tetragonal SrIrPdGe2 (I-4m2)
functional: r²SCAN
states at the Fermi level: 0.58 per eV per atom

tetragonal V4MnRu3 (P4/mmm)
functional: r²SCAN
states at the Fermi level: 0.88 per eV per atom

trigonal BaYAu2Sb2 (P-3m1)
functional: r²SCAN+rVV10
states at the Fermi level: 0.48 per eV per atom

tetragonal CoRh4ZnGa2 (P4/mmm)
functional: r²SCAN
states at the Fermi level: 0.32 per eV per atom

SrIn5Ga2 (Immm)
functional: r²SCAN
states at the Fermi level: 0.34 per eV per atom

orthorhombic La3PtCu3 (Imm2)
functional: r²SCAN
states at the Fermi level: 0.83 per eV per atom

orthorhombic SrIn (Cmcm)
functional: r²SCAN
states at the Fermi level: 0.47 per eV per atom

monoclinic Ca2PtGe2 (C2/m)
functional: r²SCAN
states at the Fermi level: 0.32 per eV per atom